{"formula": "Ba₂AgAu₃Zn₄", "sg": "P-4m2", "xc": "r2SCAN", "Drude plasma energy ħΩ_p [eV]": 4.31, "Fermi-surface rms average of v_F [×10⁵ m/s]": 6.01, "resistivity–mean free path product (ρλ) [×10⁻¹⁶ Ω m²]": 17.0, "lowest plasma frequency ω_p [eV]": 3.62, "max. plasma freq. [eV]": 4.61, "ρλ product along the best axis [×10⁻¹⁶ Ω m²]": 14.7}
{"formula": "In₂Bi", "sg": "P6₃/mmc", "xc": "r2SCAN+rVV10", "Drude plasma energy ħΩ_p [eV]": 6.41, "Fermi-surface rms average of v_F [×10⁵ m/s]": 10.7, "resistivity–mean free path product (ρλ) [×10⁻¹⁶ Ω m²]": 13.6, "lowest plasma frequency ω_p [eV]": 6.40, "max. plasma freq. [eV]": 6.42, "ρλ product along the best axis [×10⁻¹⁶ Ω m²]": 13.3}
{"formula": "Fe₄CoGa₂", "sg": "R-3m", "xc": "r2SCAN", "Drude plasma energy ħΩ_p [eV]": 5.98, "Fermi-surface rms average of v_F [×10⁵ m/s]": 5.23, "resistivity–mean free path product (ρλ) [×10⁻¹⁶ Ω m²]": 9.17, "lowest plasma frequency ω_p [eV]": 5.48, "max. plasma freq. [eV]": 6.22, "ρλ product along the best axis [×10⁻¹⁶ Ω m²]": 8.32}
{"formula": "Sr₂Au₆In", "sg": "P-3m1", "xc": "r2SCAN", "Drude plasma energy ħΩ_p [eV]": 4.81, "Fermi-surface rms average of v_F [×10⁵ m/s]": 7.95, "resistivity–mean free path product (ρλ) [×10⁻¹⁶ Ω m²]": 18.3, "lowest plasma frequency ω_p [eV]": 3.57, "max. plasma freq. [eV]": 5.32, "ρλ product along the best axis [×10⁻¹⁶ Ω m²]": 15.5}
{"formula": "Ba₃Zn₄Si₂", "sg": "C2/m", "xc": "r2SCAN", "Drude plasma energy ħΩ_p [eV]": 2.67, "Fermi-surface rms average of v_F [×10⁵ m/s]": 3.90, "resistivity–mean free path product (ρλ) [×10⁻¹⁶ Ω m²]": 31.2, "lowest plasma frequency ω_p [eV]": 1.44, "max. plasma freq. [eV]": 3.36, "ρλ product along the best axis [×10⁻¹⁶ Ω m²]": 22.8}
{"formula": "Ta₂Ir₃B₅", "sg": "Imm2", "xc": "r2SCAN", "Drude plasma energy ħΩ_p [eV]": 4.10, "Fermi-surface rms average of v_F [×10⁵ m/s]": 5.31, "resistivity–mean free path product (ρλ) [×10⁻¹⁶ Ω m²]": 16.5, "lowest plasma frequency ω_p [eV]": 2.50, "max. plasma freq. [eV]": 5.30, "ρλ product along the best axis [×10⁻¹⁶ Ω m²]": 9.84}
{"formula": "Mg₁₄NiCrO₁₆", "sg": "P4/mmm", "xc": "r2SCAN+U", "Drude plasma energy ħΩ_p [eV]": 1.27, "Fermi-surface rms average of v_F [×10⁵ m/s]": 4.45, "resistivity–mean free path product (ρλ) [×10⁻¹⁶ Ω m²]": 136, "lowest plasma frequency ω_p [eV]": 0.03, "max. plasma freq. [eV]": 2.20, "ρλ product along the best axis [×10⁻¹⁶ Ω m²]": 45.4}
{"formula": "Y₂MgRh₅B₂", "sg": "P4/mbm", "xc": "r2SCAN", "Drude plasma energy ħΩ_p [eV]": 3.84, "Fermi-surface rms average of v_F [×10⁵ m/s]": 4.78, "resistivity–mean free path product (ρλ) [×10⁻¹⁶ Ω m²]": 16.7, "lowest plasma frequency ω_p [eV]": 3.34, "max. plasma freq. [eV]": 4.69, "ρλ product along the best axis [×10⁻¹⁶ Ω m²]": 11.3}
{"formula": "CePt₂In", "sg": "P6₃/mmc", "xc": "r2SCAN", "Drude plasma energy ħΩ_p [eV]": 3.78, "Fermi-surface rms average of v_F [×10⁵ m/s]": 3.01, "resistivity–mean free path product (ρλ) [×10⁻¹⁶ Ω m²]": 14.5, "lowest plasma frequency ω_p [eV]": 3.22, "max. plasma freq. [eV]": 4.03, "ρλ product along the best axis [×10⁻¹⁶ Ω m²]": 13.2}
{"formula": "Pd₃AuP₈", "sg": "R-3", "xc": "r2SCAN", "Drude plasma energy ħΩ_p [eV]": 2.75, "Fermi-surface rms average of v_F [×10⁵ m/s]": 3.24, "resistivity–mean free path product (ρλ) [×10⁻¹⁶ Ω m²]": 23.3, "lowest plasma frequency ω_p [eV]": 2.65, "max. plasma freq. [eV]": 2.95, "ρλ product along the best axis [×10⁻¹⁶ Ω m²]": 20.3}
{"formula": "SrVP", "sg": "P4/nmm", "xc": "r2SCAN+rVV10", "Drude plasma energy ħΩ_p [eV]": 1.54, "Fermi-surface rms average of v_F [×10⁵ m/s]": 3.53, "resistivity–mean free path product (ρλ) [×10⁻¹⁶ Ω m²]": 77.3, "lowest plasma frequency ω_p [eV]": 0.85, "max. plasma freq. [eV]": 1.79, "ρλ product along the best axis [×10⁻¹⁶ Ω m²]": 58.7}
{"formula": "PdPt4Ag4", "sg": "I4/mmm", "xc": "r2SCAN", "Drude plasma energy ħΩ_p [eV]": 5.66, "Fermi-surface rms average of v_F [×10⁵ m/s]": 5.96, "resistivity–mean free path product (ρλ) [×10⁻¹⁶ Ω m²]": 9.83, "lowest plasma frequency ω_p [eV]": 5.46, "max. plasma freq. [eV]": 6.02, "ρλ product along the best axis [×10⁻¹⁶ Ω m²]": 8.20}
{"formula": "Sr₂RhAg", "sg": "Amm2", "xc": "r2SCAN", "Drude plasma energy ħΩ_p [eV]": 1.42, "Fermi-surface rms average of v_F [×10⁵ m/s]": 3.00, "resistivity–mean free path product (ρλ) [×10⁻¹⁶ Ω m²]": 84.4, "lowest plasma frequency ω_p [eV]": 1.42, "max. plasma freq. [eV]": 1.43, "ρλ product along the best axis [×10⁻¹⁶ Ω m²]": 69.7}
{"formula": "CaNi", "sg": "R-3m", "xc": "r2SCAN+rVV10", "Drude plasma energy ħΩ_p [eV]": 3.61, "Fermi-surface rms average of v_F [×10⁵ m/s]": 4.11, "resistivity–mean free path product (ρλ) [×10⁻¹⁶ Ω m²]": 19.6, "lowest plasma frequency ω_p [eV]": 3.52, "max. plasma freq. [eV]": 3.65, "ρλ product along the best axis [×10⁻¹⁶ Ω m²]": 17.1}
{"formula": "filled skutterudite BaRu₄P₁₂", "xc": "r2SCAN", "Drude plasma energy ħΩ_p [eV]": 1.73, "Fermi-surface rms average of v_F [×10⁵ m/s]": 2.99, "resistivity–mean free path product (ρλ) [×10⁻¹⁶ Ω m²]": 56.5}
{"formula": "Y₇Pt₂Se₂", "sg": "Imm2", "xc": "r2SCAN", "Drude plasma energy ħΩ_p [eV]": 2.02, "Fermi-surface rms average of v_F [×10⁵ m/s]": 2.33, "resistivity–mean free path product (ρλ) [×10⁻¹⁶ Ω m²]": 31.4, "lowest plasma frequency ω_p [eV]": 0.83, "max. plasma freq. [eV]": 3.20, "ρλ product along the best axis [×10⁻¹⁶ Ω m²]": 13.4}
{"formula": "Pd₅SnSe", "sg": "P4/mmm", "xc": "r2SCAN", "Drude plasma energy ħΩ_p [eV]": 4.29, "Fermi-surface rms average of v_F [×10⁵ m/s]": 4.18, "resistivity–mean free path product (ρλ) [×10⁻¹⁶ Ω m²]": 12.4, "lowest plasma frequency ω_p [eV]": 4.15, "max. plasma freq. [eV]": 4.56, "ρλ product along the best axis [×10⁻¹⁶ Ω m²]": 12.1}
{"formula": "Ba₂LaB₁₈", "sg": "P4/mmm", "xc": "r2SCAN", "Drude plasma energy ħΩ_p [eV]": 3.15, "Fermi-surface rms average of v_F [×10⁵ m/s]": 8.20, "resistivity–mean free path product (ρλ) [×10⁻¹⁶ Ω m²]": 41.6, "lowest plasma frequency ω_p [eV]": 2.16, "max. plasma freq. [eV]": 3.55, "ρλ product along the best axis [×10⁻¹⁶ Ω m²]": 33.4}
{"formula": "La₂AgSb", "sg": "P4/mmm", "xc": "r2SCAN+rVV10", "Drude plasma energy ħΩ_p [eV]": 3.40, "Fermi-surface rms average of v_F [×10⁵ m/s]": 4.45, "resistivity–mean free path product (ρλ) [×10⁻¹⁶ Ω m²]": 20.4, "lowest plasma frequency ω_p [eV]": 3.16, "max. plasma freq. [eV]": 3.83, "ρλ product along the best axis [×10⁻¹⁶ Ω m²]": 15.7}
{"formula": "Sc₄O₃N", "sg": "Pm-3m", "xc": "r2SCAN", "Drude plasma energy ħΩ_p [eV]": 6.36, "Fermi-surface rms average of v_F [×10⁵ m/s]": 7.20, "resistivity–mean free path product (ρλ) [×10⁻¹⁶ Ω m²]": 8.89}
{"formula": "Sr₂Rh₄InAs₃", "sg": "P-4m2", "xc": "r2SCAN", "Drude plasma energy ħΩ_p [eV]": 3.33, "Fermi-surface rms average of v_F [×10⁵ m/s]": 4.42, "resistivity–mean free path product (ρλ) [×10⁻¹⁶ Ω m²]": 20.9, "lowest plasma frequency ω_p [eV]": 2.81, "max. plasma freq. [eV]": 3.57, "ρλ product along the best axis [×10⁻¹⁶ Ω m²]": 17.9}
{"formula": "Pt₂Ag₄Au₃", "sg": "C2/m", "xc": "r2SCAN", "Drude plasma energy ħΩ_p [eV]": 6.00, "Fermi-surface rms average of v_F [×10⁵ m/s]": 8.31, "resistivity–mean free path product (ρλ) [×10⁻¹⁶ Ω m²]": 12.1, "lowest plasma frequency ω_p [eV]": 5.58, "max. plasma freq. [eV]": 6.33, "ρλ product along the best axis [×10⁻¹⁶ Ω m²]": 10.8}
{"formula": "Zr₂AuGa", "sg": "P4/mmm", "xc": "r2SCAN", "Drude plasma energy ħΩ_p [eV]": 5.00, "Fermi-surface rms average of v_F [×10⁵ m/s]": 4.46, "resistivity–mean free path product (ρλ) [×10⁻¹⁶ Ω m²]": 9.51, "lowest plasma frequency ω_p [eV]": 3.80, "max. plasma freq. [eV]": 5.50, "ρλ product along the best axis [×10⁻¹⁶ Ω m²]": 7.77}
{"formula": "Hf₂Zr₃Rh₃", "sg": "Immm", "xc": "r2SCAN", "Drude plasma energy ħΩ_p [eV]": 3.86, "Fermi-surface rms average of v_F [×10⁵ m/s]": 3.39, "resistivity–mean free path product (ρλ) [×10⁻¹⁶ Ω m²]": 12.5, "lowest plasma frequency ω_p [eV]": 2.68, "max. plasma freq. [eV]": 4.72, "ρλ product along the best axis [×10⁻¹⁶ Ω m²]": 8.01}